NbTaP$_2$ (P$\bar{6}$, No. 174)
functional: PET-OMat-S (machine-learned potential)
unit cell volume (12 atoms): 218.6 Å³
volume per atom: 18.21 Å³

PtCuSr$_3$O$_6$ (C2/c, No. 15)
functional: r2SCAN
unit cell volume: 608.5 Å³
number of formula units Z: 4

Pb$_2$RbF$_5$ (Immm, No. 71)
functional: r2SCAN
unit cell volume: 298.7 Å³
number of atoms in the cell: 16

CSe$_2$ (P4$_2$/mnm, No. 136)
functional: r2SCAN+D4
unit cell volume (6 atoms): 186.5 Å³